First-principles data

Calculations on MgRuBi (P4/nmm) with r²SCAN yield a convex hull distance ΔE_hull of 80 meV/atom, a cohesive energy of 3.53 eV per atom, a density of states at the Fermi energy of 0.60 per eV per atom, a bare Sommerfeld coefficient of 4.26 mJ/(mol K²), a calculated density of 8.90 g/cc and an E_form (SOC) of -0.057 eV per atom.

Calculations on TiNdGe (No. 129) with r²SCAN yield a convex hull distance ΔE_hull of 8 meV/atom, a density of states at the Fermi energy of 0.73 per eV per atom, a bare Sommerfeld coefficient of 5.16 mJ/(mol K²), a calculated density of 6.46 g/cc and a total moment (4f moments not included) of 1.64 μB per formula unit.

With r²SCAN, we obtain for InMg2LaGe (No. 107) a convex hull distance ΔE_hull of 39 meV/atom, a cohesive energy of 3.25 eV per atom, a density of states at the Fermi energy of 0.42 per eV per atom, a bare Sommerfeld coefficient of 4.95 mJ/(mol K²) and a calculated density of 5.10 g/cc.

With r²SCAN, we obtain for Cu2ZnAsS4 (I-42m) a convex hull distance ΔE_hull of 120 meV/atom, a cohesive energy of 3.35 eV per atom, a density of states at the Fermi energy of 0.38 per eV per atom, a bare Sommerfeld coefficient of 7.12 mJ/(mol K²) and a calculated density of 4.26 g/cc.